Simulation summary

Within GGA-PBE, monoclinic Ti4B3C [No. 6] is found to have a unit-cell volume (Z = 1) of 82.13 Å³ and a volume per atom of 10.27 Å³.

cubic K2WCuF6 [No. 225] was studied in GGA-PBE (remark: doubtful), where its unit-cell volume equals 636.3 Å³, its number of formula units Z equals 4 and its volume per atom equals 15.91 Å³.

Within r²SCAN+rVV10, orthorhombic Rb2MgIBr3 [No. 71] is found to have a unit-cell volume (Z = 2) of 512.0 Å³.

monoclinic Tl5SrTiVS8 [No. 3] was studied in r²SCAN+rVV10, where its unit-cell volume equals 422.6 Å³ and its number of atoms in the cell equals 16.

tetragonal LuNi2Ge2 [No. 139] was studied in r²SCAN, where its unit-cell volume (Z = 2) equals 154.4 Å³.

Within r²SCAN, triclinic CsKTeI4 [No. 2] is found to have a unit-cell volume (Z = 1) of 356.6 Å³ and a volume per atom of 50.94 Å³.

Within r²SCAN, Sr2Mg2Ta3Fe2Ni2Sb5S2 [I-4m2] is found to have a unit-cell volume of 749.2 Å³ and a number of formula units Z of 2.

monoclinic KGaSe2 [No. 15] was studied in AM05, where its unit-cell volume equals 495.4 Å³ and its number of formula units Z equals 4.

Within r²SCAN+D4, monoclinic Zn2(CN2)Cl2 [No. 12] is found to have a unit-cell volume of 244.6 Å³ and a number of formula units Z of 2.

Within PET-MAD-S 1.6 (machine-learned potential), orthorhombic ScCu2Si [No. 63] is found to have a unit-cell volume (Z = 4) of 231.2 Å³.

scotlandite (lead(II) sulfite) was studied in PET-OMat-S (machine-learned potential), where its unit-cell volume (Z = 2) equals 154.0 Å³.

Within r²SCAN, monoclinic Ca2Zr3O8 [No. 12] is found to have a unit-cell volume (26 atoms) of 372.1 Å³.